Formula	Symmetry	System	Functional	Np Mössbauer isomer shift with respect to NpAl2 [mm/s]
CsNpSnSe3	No. 11	237Np Mössbauer spectroscopy	r2SCAN+rVV10	23
UNpGa	No. 2	237Np Mössbauer spectroscopy	r²SCAN	-12
CsMgNpF6	Imma	237Np Mössbauer spectrum	r²SCAN	38